OsSbSe in #14, S_{Se} defect, growth conditions giving the lowest defect formation energy; r2SCAN with HSE06 band edges (remark: further charges may be stable); E_form at the VBM (q = +1): 0.24 eV; E_form at the VBM (q = 0): 0.12 eV
ordered Mg0.25Cd0.75S in #215, V_{Mg} defect, growth conditions giving the lowest defect formation energy; r2SCAN+rVV10 with HSE06 band edges (remark: further charges may be stable); E_form at the VBM (q = +4): 0.87 eV; E_form at the VBM (q = +3): 0.96 eV; E_form at the VBM (q = +2): 0.99 eV; E_form at the VBM (q = 0): 2.72 eV; E_form at the VBM (q = -1): 3.52 eV; E_form at the VBM (q = -2): 5.01 eV
Rb2CuTaSe4 in #70, V_{Cu} defect, growth conditions giving the lowest defect formation energy; r2SCAN+rVV10 with HSE06 band edges (remark: further charges may be stable); E_form at the VBM (q = +1): 0.97 eV; E_form at the VBM (q = 0): 0.91 eV; E_form at the VBM (q = -1): 1.55 eV
ZnSn2O5 in Cmcm, Zn on Sn's site, in the growth that favours it most; r2SCAN with HSE06 band edges (remark: further charges may be stable); E_form at the VBM (q = +2): 4.03 eV; E_form at the VBM (q = 0): 3.44 eV; E_form at the VBM (q = -1): 3.58 eV; E_form at the VBM (q = -2): 5.34 eV